First-principles data

Within TM, Ta5ZrCN2 (space group P3m1) is found to have a N(E) within ~0.2 eV of E_F of 0.378 states/eV per atom.
LiTaF6 (space group C2/m) was studied in GGA-PBEsol, where its calculated minimum direct energy gap equals 6.360 eV.
LiCN (space group Pnma) was studied in G₀W₀@r2SCAN, where its calculated G0W0 band gap equals 9.46 eV.
CsLiPuCl4 (space group P21/m) was studied in r2SCAN+rVV10, where its valence-band hole effective mass at an angle of 3° to a equals 26 m₀.
Within HSE, Ba3Ir(CN)3 (space group P6_3/m) is found to have a calculated E_g of 1.1 eV.
Ag2Au3Ge (space group Cmmm) was studied in r²SCAN, where its 4d orbital population per Ag atom (occupied states) equals 9.9, its normalized first moment of the occupied Ag 4d projected density of states about E_F equals -4.61 eV, its 5d orbital population per Au atom (occupied states) equals 9.7, its normalized first moment of the occupied Au 5d projected density of states about E_F equals -4.57 eV, its 4s orbital population per Ge atom (occupied states) equals 1.8 and its normalized first moment of the occupied Ge 4s projected density of states about E_F equals -8.17 eV.
Within r2SCAN+U, Sr2NiPtO6 (space group Cm) (remark: has imaginary modes) is found to have a most negative vibrational frequency of the lattice of -58 cm-1.
Within GGA-PBEsol, Sr2IrNi2 (space group Immm) is found to have a minimum optical phonon frequency ω_min at the Γ point (imaginary modes negative) of 89.07 cm-1, an electron-phonon mass enhancement parameter λ of 0.195 and an electronic MFP λ_e (T = 300 K) of 9.338 nm.